formula, symmetry, case, functional, remark, γ_surf [J/m2]
K2TlBi2F10, P4/m, (211) surface, r2SCAN meta-GGA, perhaps lowered by a distortion, 0.32
CoSi2Zr3, "Pnma, #62", "(001) surface plane, slab thickness = 10.3 Å", HSE06 hybrid DFT, doubtful: it includes the strain energy of another functional's geometry, 1.97